Computed values

Task: estimate the r2SCAN result for Ag2Au2Zn (space group Cmc21).
Answer: mean interband ε2 from 800 to 2500 nm 49

Q: What does r2SCAN give for RuIr2 (space group P-3m1)?
A: The mean interband ε2 from 800 to 2500 nm is 66.

Q: What does r2SCAN give for Mn$_2$NbTi$_3$ (space group P4/mmm, no. 123)?
A: The mean interband ε2 from 800 to 2500 nm is 40.

Q: What does r2SCAN give for CaMnGe3 (space group P63/mmc)?
A: The mean interband ε2 from 800 to 2500 nm is 24.

Task: estimate the r2SCAN result for Cu$_4$PtPd$_3$ (space group P4/mmm, no. 123).
Answer: mean interband ε2 from 800 to 2500 nm 29

Q: What does r2SCAN give for Ga$_3$Pd$_2$Hf$_2$ (space group C2/m, no. 12)?
A: The mean interband ε2 from 800 to 2500 nm is 32.

Task: estimate the r2SCAN result for YCrMnSi2 (space group I-4m2).
Answer: mean interband ε2 from 800 to 2500 nm 18

Q: What does r2SCAN give for Zn$_4$Au$_2$Pd$_3$ (space group C2/m, no. 12)?
A: The mean interband ε2 from 800 to 2500 nm is 26.

Task: estimate the r2SCAN result for BeRh$_5$Sc$_2$B$_2$ (space group P4/mbm, no. 127).
Answer: mean interband ε2 from 800 to 2500 nm 22

Task: estimate the r2SCAN result for PdCoTa (space group Cmcm, no. 63).
Answer: mean interband ε2 from 800 to 2500 nm 27

Q: What does r2SCAN give for CrB-type SrGe (space group Cmcm)?
A: The mean interband ε2 from 800 to 2500 nm is 7.9.

Q: What does r2SCAN give for SnAuV$_2$ (space group I4/mmm, no. 139)?
A: The mean interband ε2 from 800 to 2500 nm is 19.

Task: estimate the r2SCAN result for Al$_3$In$_4$MgSr$_2$ (space group P$\bar{4}$m2, no. 115).
Answer: mean interband ε2 from 800 to 2500 nm 22

Task: estimate the r2SCAN result for InAg$_8$Cu$_2$ (space group C2/m, no. 12).
Answer: mean interband ε2 from 800 to 2500 nm 19

Q: What does r2SCAN give for Au$_3$AgSr$_2$ (space group Cm, no. 8)?
A: The mean interband ε2 from 800 to 2500 nm is 21.

Q: What does r2SCAN give for SrMg2GeSi (space group I4mm)?
A: The mean interband ε2 from 800 to 2500 nm is 7.9.